We ran r2SCAN+rVV10 shifted to the HSE06 gap on CsGaS3 (P21/c) and found that its refractive index at 589 nm (at 7° from a) is 2.02, its refractive index at 589 nm (along b) is 2.08 and its refractive index at 589 nm (nearly perpendicular to the ab plane) is 2.21.